Computed values

Calculations on Gd2CN2O2 in P-3m1 with DFT-PBEsol yield a unit cell volume of 99.73 Å³, a number of formula units Z of 1 and a volume per atom of 14.25 Å³.
With DFT (LDA), we obtain for ordered Hf0.2Zr0.8N in I4/m a unit cell volume of 230.9 Å³ and a number of atoms in the cell of 20.
With rev-vdW-DF2, we obtain for Ru2CoAl4 in P4/mmm a unit cell volume (7 atoms) of 99.49 Å³.
Calculations on Ni7Rh3 in C2/m with DFT-r2SCAN yield a unit cell volume of 234.4 Å³ and a number of atoms in the cell of 20.
With DFT-r2SCAN, we obtain for LaTiRh2Zn in I-4m2 a unit cell volume (10 atoms) of 189.5 Å³ and a volume per atom of 18.95 Å³.
Calculations on NdScO3 in Pnma with DFT-r2SCAN yield a unit cell volume of 259.2 Å³, a number of formula units Z of 4 and a volume per atom of 12.96 Å³.
Calculations on Ru4GeP in P4mm with DFT-PBEsol yield a unit cell volume of 83.23 Å³, a number of atoms in the cell of 6 and a volume per atom of 13.87 Å³.
Calculations on Li2VTe2 in P-4m2 with DFT-PBE yield a unit cell volume of 133.8 Å³ and a number of atoms in the cell of 5.